First-principles data

According to PBEsol, magnesium germanium nitride in #156 (biaxially strained by -0.75% in the (0001) plane) has a Hill-averaged shear modulus GH of 71.93 GPa, a VRH Young's modulus of 185.1 GPa, a single-crystal elastic constant C11 of 263.8 GPa, a single-crystal elastic constant C12 of 104.2 GPa and a single-crystal elastic constant C13 of 69.10 GPa.